OSn3Ti5 (space group P6_3/mcm) (spin-orbit: if heavy) was studied in Ziman's formula (on r2SCAN's electron-phonon coupling, with PBEsol's spin-orbit correction), where its phonon-limited TCR at 300 K (r2SCAN, including any SOC correction) equals 0.378 % per K.
Within r2SCAN meta-GGA, Au4BaGe3 (space group P4/mmm) is found to have a ratio of absorption cross-section to particle volume for a small sphere suspended in water at wavelengths of 400 to 700 nm of 17 μm²/μm³ and a ratio of absorption cross-section to particle volume for a small sphere suspended in water at wavelengths of 700 to 1350 nm of 6.4 μm²/μm³.
O3-type CrNaO2 (600 K) was studied in r2SCAN+U, where its phonon frequency below which 50% of the heat is carried for a grain size of 100 nm equals 177 cm-1 and its phonon frequency below which 90% of the heat is carried for a grain size of 100 nm equals 331 cm-1.
TaV2Ga (space group P4/mmm) was studied in DFT (PBEsol), where its formation enthalpy equals -0.2 eV/atom.